Simulation summary

Rb2Mg(CO3)2 in R-3m by r2SCAN => valence-band separation Ev1 − Ev2 0.23 eV
Co3CrHf2 in No. 166 by r2SCAN => EFG tensor eigenvalue Vzz for Hf 3.51 ×10²¹ V/m², Hf quadrupolar asymmetry parameter ηQ 0.00, size of the Hf NMR quadrupolar coupling CQ 286 MHz, maximum hafnium nuclear quadrupole resonance (NQR) frequency 61.2 MHz, EFG tensor eigenvalue Vzz for Cr -2.73 ×10²¹ V/m², Cr quadrupolar asymmetry parameter ηQ 0.00
Tl2InBr5 in I4mm by r2SCAN+rVV10 => conduction-band effective mass 0.54 m₀
MnHfAs2 in No. 187 by HSE06 => calculated energy band gap 0.00 eV
AlLu3 in No. 194 by r2SCAN => volume 24.6 A^3/atom
MnMgB4 in No. 55 by r2SCAN with spin–orbit coupling => Mn orbital magnetic moment (spin quantization axis along b) -0.006 μB
AgNi4Ca in No. 216 by r2SCAN => magnetic moment at the Ca site -0.04 μB, magnetic moment at the Ni site 0.53 μB
RuPdCl6 in No. 12 by r2SCAN+rVV10 => effective electron mass in the c direction 2.2 m₀, effective mass of electrons normal to the (100) plane 7.7 m₀, b-axis electron effective mass 43 m₀